Simulation summary

face-centered cubic Ir; GGA-PBEsol; mean coefficient of linear thermal expansion at room temperature: 6.085 ppm/°C; overall Grueneisen parameter (T = 300 K): 2.469; molar heat capacity at constant pressure and 300 K: 24.86 J/(mol K); entropy at 298.15 K: 35.02 J/(mol K) [observed: linear thermal expansion coefficient 6.8 10⁻⁶/K (approximate design value), Grüneisen parameter 2.4 (close-packed), heat capacity 25 J/(mol K) (fcc, 298 K), standard entropy 35.48 J/(mol K) (fcc, 298.15 K)]
rock-salt NaF (space group Fm-3m); PET-OMAD-S (machine-learned potential); mean coefficient of linear thermal expansion at room temperature: 35.09 ppm/°C; overall Grueneisen parameter (T = 300 K): 1.626; molar heat capacity at constant pressure and 300 K: 47.72 J/(mol K); entropy at 298.15 K: 52.40 J/(mol K) [observed: linear thermal expansion coefficient 33.5 10⁻⁶/K (300 K), Grüneisen parameter 1.57 (expansion), heat capacity 46.8 J/(mol K) (298 K), standard entropy 51.5 J/(mol K) (villiaumite, 298 K)]